DFT results

r²SCAN predicts that K2Li2ThS4 (potassium lithium thorium sulfide) [#12] has a mean Bader basin volume (K) of 22.4 Å³, a mean Bader basin volume (Li) of 3.5 Å³, a mean Bader basin volume (Th) of 20.8 Å³ and a mean Bader basin volume (S) of 36.6 Å³.
r2SCAN+U predicts that Mn3OF5 [#1] has a volume of 12.3 Å³/atom.